Simulation summary

AM05 run on InTlSe2 [R3m] finished: ΔE_f = -0.4 eV/atom
DFT-r2SCAN run on tetragonal Pd4Sb [I4/m, tetragonal] finished: mass per unit volume = 11.4 g/cm3
DFT-r2SCAN run on AlN, tin on the aluminum site (Sn_Al) finished: metastable (+/0) level relative to the valence band maximum = 4.04 eV, metastable (0/−) level relative to the valence band maximum = 3.81 eV
DFT-r2SCAN run on monoclinic ordered Sr1.5Ca0.5Pt [C2/m, monoclinic] finished: bulk resistivity times mean free path along the axis where the product is largest = 60.6 ×10⁻¹⁶ Ω m²
r2SCAN+rVV10 run on tetragonal Li2CdSiSe4 [I-4, tetragonal] finished: modulus of rigidity = 15 GPa, E-modulus = 40 GPa
HSE06 + SOC run on rhombohedral Bi3SbTe6 [R-3m, rhombohedral], holes finished: Seebeck coefficient at 300 K and a carrier concentration of 1e+18 cm⁻³ = 214 μV/K, Seebeck coefficient at 300 K and a carrier concentration of 1e+19 cm⁻³ = 255 μV/K, Seebeck coefficient at 300 K and a carrier concentration of 1e+20 cm⁻³ = 110 μV/K, Seebeck coefficient at 300 K and a carrier concentration of 1e+21 cm⁻³ = 30 μV/K
DFT-r2SCAN run on hexagonal CaVGe3 [P63/mmc, hexagonal] finished: d_NN(V–Ge) = 2.52 Å, d_NN(Ca–Ge) = 3.09 Å
DFT-r2SCAN run on orthorhombic Ba2Ag5In3 [Ibam, orthorhombic] finished: computed electronic band gap = 0.0 eV
DFT-r2SCAN run on orthorhombic Y2Rh4Ga5 [Fmmm, orthorhombic] finished: real part of the relative permittivity at 633 nm = -0.46, Im(ε) at 633 nm = 17
DFT-PBEsol run on Cs2SrPbCl6 [Fm-3m] finished: lowest optical phonon frequency at Γ (imaginary shown as negative) = -53.40 cm-1, ⟨ε_∞⟩ = 2.999, polarization-averaged long-wavelength refractive index = 1.732, birefringence Δn (n_e − n_o) = 0.000
DFT-HSE06 run on monoclinic Hg2CdSe3 [Cc, monoclinic] finished: atomic volume = 29 Å3/atom
r2SCAN+D3(BJ)-ATM run on orthorhombic NaHCl2 [Pnnm, orthorhombic] finished: static ε_r = 10
r2SCAN with HSE06 band edges run on rhombohedral ZnGaAsS [R3m, rhombohedral], sulfur on the arsenic site (S_As) finished: (+/0) level relative to the valence band maximum = 1.90 eV, (+/0) level's depth below the conduction band minimum = 0.02 eV
DFT-r2SCAN run on Gd2Hf2O7 [Fd-3m] finished: magnetic moment per atom = 0.0 Bohr magnetons per atom
DFT-r2SCAN run on hexagonal Ti6FeGa2 [P-62m, hexagonal] finished: magnetic moment per atom = 0.1 Bohr magnetons per atom
r2SCAN+rVV10 run on film of Ni3Se2 (10-11) [R32] on SrTl (110) [Pm-3m] finished: work of separation W_sep = 1.38 J/m^2, smallest cross-interface atomic separation = 2.82 Å, Φ(Ni3Se2) − Φ(SrTl) = 1.44 eV
DFT-r2SCAN run on orthorhombic La7Pt5Ag [Cmcm, orthorhombic] finished: d_NN(La–Pt) = 2.87 Å, d_NN(La–Ag) = 3.19 Å
r2SCAN with HSE06 band edges run on Mg3TeO6 [R3], interstitial Mg (remark: further charges may be stable) finished: (2+/0) level relative to the valence band maximum = 3.89 eV, (2+/0) level's depth below the conduction band minimum = 1.15 eV
BEEF-vdW run on orthorhombic V2TaSn [Cmcm, orthorhombic], under biaxial strain of -0.75% in the (001) plane finished: DOS within ~0.2 eV of E_F = 0.914 states/eV per atom, strain energy per atom = 1.905 meV/atom, average in-plane stress (tensile positive) = -2.166 GPa
DFT-r2SCAN run on tetragonal VNiGa2 [P4/mmm, tetragonal] finished: CIE 1976 lightness = 81, CIELAB red-green coordinate a* = -2, color parameter b* = 8, CIELAB chroma C* = 9
DFT-r2SCAN run on BaCaCu2 [Amm2] finished: density of states at the Fermi energy = 0.68 per eV per atom
r2SCAN+U run on monoclinic Na2CrCl6 [P21/c, monoclinic] finished: electron effective mass for density of states calculations = 2.3 m₀, conduction band effective density of states N_c at 300 K = 9e+19 cm^-3, energy of the next same-spin conduction band above the lowest conduction band = 0.13 eV, absolute energy difference between the majority- and minority-spin conduction band edges = 2.25 eV, hole mass = 6.4 m₀, m_h* (DOS) = 6.7 m₀
r2SCAN+U run on rhombohedral Cd3NpO6 [R-3, rhombohedral] finished: electric field gradient V_zz at Cd = 4.91 ×10²¹ V/m², η_Q(Cd) = 0.99
DFT-HSE06 run on La5Sn3O [Fmmm], Cl substituting for O, 1 in 4 finished: DOS within ~0.4 eV of E_F = 0.688 states/eV per atom